Simulation summary

We ran r2SCAN+rVV10 on SiO2 (100) (I-42d) on a WC (11-20) substrate (remark: an idealized interface; this method failed its lab check) and found that its inverse interface capacitance with relaxed ions is -1.9 m²/F and its added equivalent oxide thickness with relaxed ions is -0.6 Å.
We ran r2SCAN+rVV10 on LaOBr (001) on a TiAl (110) substrate (remark: an idealized interface; this method failed its lab check) and found that its inverse interface capacitance with relaxed ions is -0.1 m²/F and its added equivalent oxide thickness with relaxed ions is 0.0 Å.